When Cd2S4Si (I-42m) is calculated with MACE-MPA-0+D3(BJ) (machine-learned potential), the volume of the conventional unit cell is 333.1 Å³ and the number of atoms in the cell is 14.

When intermetallic CrMn2Pd (P4/mmm) is calculated with r²SCAN, the volume of the conventional unit cell is 58.16 Å³ and the number of formula units Z is 1.

We ran SevenNet-l3i5 (machine-learned potential) on ordered Ga0.4Al0.6As (Cm) and found that its volume of the conventional unit cell is 474.9 Å³, its number of atoms in the cell is 20 and its volume per atom is 23.74 Å³.

When the hafnium zirconium titanium nitride HfZrTiN3 (C2) is calculated with PBE, the volume of the conventional unit cell (Z = 2) is 134.8 Å³ and the volume per atom is 11.23 Å³.

When the strontium magnesium iridium oxide Sr2MgIrO6 (Fm-3m) is calculated with PBE (remark: not the ground state), the volume of the conventional unit cell (40 atoms) is 502.8 Å³.

We ran PBEsol on the iridium silicide Ir2Si (Pnma) and found that its volume of the conventional unit cell (12 atoms) is 160.1 Å³.

When Hf2OsIn3 (P63/mmc) is calculated with r²SCAN, the volume of the conventional unit cell (Z = 2) is 238.2 Å³.

When the strontium aluminum telluride SrAl2Te4 (I422) is calculated with r²SCAN+rVV10, the volume of the conventional unit cell is 462.3 Å³ and the number of formula units Z is 2.

We ran PET-MAD-S 1.6+D3(BJ) (machine-learned potential) on AsGa6P3Sb2 (P1) and found that its volume of the conventional unit cell (12 atoms) is 274.4 Å³.

We ran BEEF-vdW on Zr3CuP (Cmcm) and found that its volume of the conventional unit cell (Z = 4) is 395.6 Å³ and its volume per atom is 19.78 Å³.

We ran revTPSS on HI3O9Sr (P21/c) and found that its volume of the conventional unit cell (56 atoms) is 846.7 Å³.

We ran r²SCAN on the iron indium oxide FeInO3 (Pna21) and found that its volume of the conventional unit cell (Z = 8) is 485.6 Å³.